Calculated properties

Crystal  Space group  Case  Functional  Remark  Result
chalcopyrite CuGaTe2  I-42d, no. 122  mobile electrons  r²SCAN with spin–orbit coupling  The undoped crystal's own electrons and holes change the coefficient by 10 μV/K or more up to 10¹⁸ per cm³ at 900 K, and the second set's often at heavier doping and lower temperature too. Those values hang on the gap, and on giving electrons and holes the same relaxation time. r2SCAN usually makes a gap too narrow. HSE06 gives these bands a gap of 1.18 eV  maximum power factor per unit relaxation time (PF/τ) for Seebeck magnitudes ≥ 100 μV/K at room temperature 8.7 ×10¹⁰ W/(m K² s)
TlGaSe2  I4/mcm, no. 140  mobile electrons  r²SCAN with spin–orbit coupling  The undoped crystal's own electrons and holes change the coefficient by 10 μV/K or more up to 10¹⁸ per cm³ at 600 K and up to 10¹⁹ at 900 K, and the second set's often at heavier doping and lower temperature too. Those values hang on the gap, and on giving electrons and holes the same relaxation time. r2SCAN usually makes a gap too narrow. HSE06 gives these bands a gap of 0.73 eV  maximum power factor per unit relaxation time (PF/τ) for Seebeck magnitudes ≥ 100 μV/K at room temperature 2.9 ×10¹⁰ W/(m K² s); maximum power factor per unit relaxation time (PF/τ) for Seebeck magnitudes ≥ 100 μV/K at 600 K 11 ×10¹⁰ W/(m K² s)